Calculated properties

At the r2SCAN + spin-orbit coupling level, ordered KLi₂Sb₀.₅As₀.₅ (#25) shows a spin-splitting energy ΔE (VB) of 0.00 meV, an energy separation of the spin-split conduction bands of 0.00 meV and a conduction-band spin-splitting coefficient α of 0.05 eV Å.

At the r2SCAN + spin-orbit coupling level, ordered TiNBr₀.₅Cl₀.₅ (#25) shows a spin-splitting energy ΔE (VB) of 0.00 meV and an energy separation of the spin-split conduction bands of 0.00 meV.

According to r2SCAN + spin-orbit coupling, La₆TeO₁₂ (#148) has a spin-splitting energy ΔE (VB) of 0.00 meV, a linear spin-splitting coefficient for holes of 0.00 eV Å, an energy separation of the spin-split conduction bands of 0.00 meV and a conduction-band spin-splitting coefficient α of 0.00 eV Å.

According to r2SCAN + spin-orbit coupling, Na₂BCl₅ (#8) has a spin-splitting energy ΔE (VB) of 1 meV and an energy separation of the spin-split conduction bands of 2 meV.